Li2BaNb4O8 in P21/m was studied in r2SCAN+rVV10, where its unit cell volume equals 348.9 Å³ and its number of atoms in the cell equals 30.

Within DFT-PBEsol, VNbO₄ in I4₁md, No. 109 is found to have a unit cell volume (24 atoms) of 258.6 Å³ and a volume per atom of 10.77 Å³.

V₂MoS₅Te in P3m1, No. 156 was studied in HSE06+D3(BJ), where its cell volume V equals 156.9 Å³ and its number of atoms in the cell equals 9.

Within r2SCAN+U, Sr₃Fe₃NbSi₂O₁₄ in P321, No. 150 is found to have a volume of the unit cell (23 atoms) of 308.2 Å³.

NbMnSi in P-62m, No. 189 was studied in DFT-r2SCAN, where its unit-cell volume equals 129.4 Å³ and its number of atoms in the cell equals 9.

Within DFT-r2SCAN, Li₄Er₃TmS₈ in R-3m, No. 166 is found to have a cell volume (hexagonal axes, 48 atoms) of 952.8 Å³ and a volume per atom of 19.85 Å³.

Within r2SCAN+rVV10, Ag₃RuCl₆ in P-31c, No. 163 is found to have a volume of the unit cell of 433.6 Å³ and a number of atoms in the cell of 20.

Hf₃Ir₂Cu in P4/mmm, No. 123 was studied in DFT-PBEsol, where its unit cell volume equals 101.1 Å³ and its number of formula units Z equals 1.